SnGeGaSb$_3$Te$_8$ [Pm]
functional: PET-OMat-S (machine-learned potential)
volume of the conventional unit cell (14 atoms): 432.6 Å³

Ga$_2$AlAs$_3$ [P3m1]
functional: GFN1-xTB (tight binding)
unit cell volume: 139.3 Å³
number of formula units Z: 1

Pt$_2$Au [P-3m1]
functional: r2SCAN meta-GGA
volume of the unit cell: 47.88 Å³
number of atoms in the cell: 3

Ni$_3$O$_4$ [Cmmm]
functional: r2SCAN+U
unit cell volume: 138.7 Å³
number of atoms in the cell: 14